Calculated properties

r2SCAN predicts that LaScTeO6 [P-31c] has a bulk modulus K of 134 GPa.
r2SCAN gives intermetallic SrMg2Ga [Cmcm] (remark: metallic, and in good metals electrons carry most of the heat) a ratio of bulk to shear moduli (K/G) of 1.37, a longitudinal speed of sound of 4.57 km s⁻¹, a transverse acoustic velocity of 2.78 km s⁻¹, a Debye velocity of 3.07 km s⁻¹, a Debye temperature θD of 307 K and a minimal lattice thermal conductivity (k_min) of 0.63 W/m·K.
r2SCAN gives intermetallic BaZn3Al3 [P21/m] an orbital-resolved DOS at EF for Ba 5d (eV⁻¹ per Ba atom) of 0.59, an orbital-resolved DOS at EF for Zn 3d (eV⁻¹ per Zn atom) of 0.009 and an orbital-resolved DOS at EF for Al 3p (eV⁻¹ per Al atom) of 0.29.
HSE06 predicts that a Pb_{Sb} center (site 2 of 2) in Ba3Sb2O [Pbam] (substituted fraction x = 1/16) has a calculated largest Eg near the Fermi energy of 0.362 eV and a calculated energy gap between occupied and unoccupied states of 0.000 eV.
r2SCAN gives Mg on Al's site next to interstitial Cu in α-Al2O3 [R-3c] (remark: Mg_Al–Cu_i(+2) can rearrange into a lower defect; Mg_Al–Cu_i can rearrange into a lower defect) a complex binding energy (Mg_{Al}[-1] + Cu_{i}[+3] ⇌ (Mg_{Al}–Cu_{i})[+2], isolated defects minus complex) of 1.66 eV.
r2SCAN gives the (010) surface plane of barium zinc oxide (Ba2ZnO3) [C2/c] (2 Ba termination above 2 O) a surface formation energy of 0.64 J/m².
HSE06 predicts that rubidium manganese chromium fluoride (RbMnCrF6) [P312] has a max abs(m) in Mn atomic spheres of 4.29 Bohr magnetons and a max abs(m) in Cr atomic spheres of 2.45 Bohr magnetons.
r2SCAN with HSE06's shift gives As19Te8S73 glass (at.%) (remark: a learned potential made the glass; this method failed a lab check: Tauc gap, between like materials) a calculated Tauc gap of 1.717 eV.